According to r2SCAN, cubic Al2 O1 Ti3 (No. 213) has a magnetization M of 0.00 μ_B/atom.